DFT results

[DFT-r2SCAN] Rb4Na2Pd3H6 (space group C2/m): total spin moment per formula unit = 0.00 μB
[r2SCAN+U] Cs3CrF5 (space group P4/mmm): net moment = 0.00 μB/formula unit
[DFT-r2SCAN] NaCoNiAl3Si (space group P4/nmm): magnetic moment = 0.00 μB/formula unit
[DFT-r2SCAN] Pd3Pb2P (space group P4_132): total magnetic moment = 0.00 μB per formula unit
[DFT-r2SCAN] Ti5Tc2Zn (space group P4/mmm): total spin moment per formula unit = 0.00 μB
[r2SCAN+rVV10] NaTl-type LiIn: total magnetic moment = 0.00 μB per formula unit
[DFT-r2SCAN] V2Ni7 (space group C2/m): net magnetic moment = 0.00 μB per formula unit
[DFT-r2SCAN] CrC2 (space group P6/mmm) (remark: not the ground state): net moment per formula unit = 2.41 μB
[r2SCAN+rVV10] In2Sn2O5 (space group P2_1/c): net moment = 0.00 μB/formula unit
[DFT-r2SCAN] Tl6Ti2VF18 (space group P-3m1) (remark: another spin order may be lower): magnetic moment per formula unit = 1.00 μB
[DFT-PBEsol] CoZnTe2 (space group P3m1) (remark: another spin order may be lower): total magnetic moment per formula unit = 2.01 μB
[DFT-PBE] Ca2ZrP2Cl2 (space group R-3m): total spin moment per formula unit = 0.00 μB
[r2SCAN+rVV10] YRh2As (space group Pnma): total spin moment per formula unit = 0.00 μB
[DFT-r2SCAN] Rh3B2 (space group R-3c): net moment per formula unit = 0.00 μB
[DFT-PBE] GaMo4Se8 (space group Imm2): net magnetic moment = 1.00 μB per formula unit
[optB86b-vdW+SOC] Ni2PdO4 (space group Cmmm) (remark: not the ground state): magnetic moment per formula unit = 3.46 μB
[r2SCAN+U] Rb3WF7 (space group P4/mbm): magnetic moment = 2.00 μB per formula unit
[DFT-r2SCAN] VPt4 (space group Cmmm): net moment = 0.00 μB/formula unit
[DFT-r2SCAN] GaRhSe3 (space group Pnma): total magnetic moment = 0.00 μB per formula unit
[DFT-HSE06] Mg4Ce2PtCu (space group Amm2) (remark: another spin order may be lower): magnetic moment per formula unit = 2.22 μB
[r2SCAN+rVV10] potassium yttrium tetrafluoride (space group P4/mmm): total magnetic moment = 0.00 μB/formula unit
[DFT-PBE] MgCuO2 (space group Pm) (remark: another spin order may be lower): total spin moment = 0.69 μB/formula unit
[DFT-r2SCAN] PrAlH6 (space group R-3m) (remark: other calculations of this phase find no net moment): total magnetic moment per formula unit = 2.0 Bohr magnetons
[DFT-r2SCAN] Ca8Ge11OsO32 (space group C2/m) (remark: the magnetic order is undecided): magnetic moment = 0.00 μB/formula unit